When half-Heusler ThNiSn is calculated with r2SCAN, the mean polar LO phonon energy is 20 meV. We ran r²SCAN+rVV10 and r²SCAN on PdSe6Br2 (P-1) and found that its mean polar LO phonon energy is 12 meV. We ran r2SCAN on cooperite (PtS) and found that its mean polar LO phonon energy is 16 meV. We ran r2SCAN on La2O3 (R-3c) and found that its mean polar LO phonon energy is 65 meV. When Ca3Ti2O7 (Imm2) is calculated with r2SCAN, the mean polar LO phonon energy is 77 meV. When ZnInAlSe4 (I-4) is calculated with r²SCAN+rVV10 and r²SCAN, the mean polar LO phonon energy is 28 meV. We ran r2SCAN on ZnB4O7 (Cmcm) and found that its mean polar LO phonon energy is 106 meV. When ZrIrBi (F-43m) is calculated with r2SCAN, the mean polar LO phonon energy is 24 meV. When Ga5As3Se3 (Pmm2) is calculated with r²SCAN+rVV10 and r²SCAN, the mean polar LO phonon energy is 27 meV. When olivine-type Mg2GeS4 is calculated with r2SCAN, the mean polar LO phonon energy is 45 meV. When YAgSe2 (P-42_1m) is calculated with r2SCAN, the mean polar LO phonon energy is 27 meV. We ran r2SCAN on MgAs2 (I4_122) and found that its mean polar LO phonon energy is 26 meV. We ran r²SCAN+rVV10 and r²SCAN on Ba2MgZrS5 (Cmc2_1) and found that its mean polar LO phonon energy is 29 meV. When K3InP2 (Ibam) is calculated with r²SCAN+rVV10 and r²SCAN, the mean polar LO phonon energy is 25 meV. We ran r2SCAN on SrBiCuS3 (Cmcm) and found that its mean polar LO phonon energy is 27 meV. We ran r²SCAN+rVV10 and r²SCAN on Sr2CaTe3 (P-3m1) and found that its mean polar LO phonon energy is 23 meV. When hexagonal Na3P (P6_3/mmc) is calculated with r2SCAN, the mean polar LO phonon energy is 30 meV. We ran r2SCAN on Sn4O(PO4)2 (P2_1/c) and found that its mean polar LO phonon energy is 48 meV. When Sc3InS6 (R3) is calculated with r2SCAN, the mean polar LO phonon energy is 44 meV. When Li(H2SeO3)(HSeO3) (Pc) is calculated with r2SCAN, the mean polar LO phonon energy is 69 meV. We ran r²SCAN+rVV10 and r²SCAN on C10H14CdN4O4 (P-1) and found that its mean polar LO phonon energy is 35 meV. We ran r2SCAN on B3 BeTe and found that its mean polar LO phonon energy is 62 meV. We ran r²SCAN+rVV10 and r²SCAN on Ba2BiAlSe5 (Cmc2_1) and found that its mean polar LO phonon energy is 19 meV. We ran r2SCAN on IrSiS (P2_1/c) and found that its mean polar LO phonon energy is 49 meV.